Calculated properties

According to DFT (PBEsol), orthorhombic Na₂PtP (space group Cmcm, orthorhombic) has a volume of 19.9 Å³ per atom.

At the r2SCAN meta-GGA level, tetragonal Cs₂KBiF₆ (space group I4/m, tetragonal) shows a density of 4.76 g/cm³, an energy above competing phases of -18 meV/atom and a cohesive energy of 3.84 eV/atom.